1. (001)-oriented Ru2GeSi surface (Pmma, #51): r²SCAN r2SCAN-calculated energy of nondissociative adsorption of H2O -0.26 eV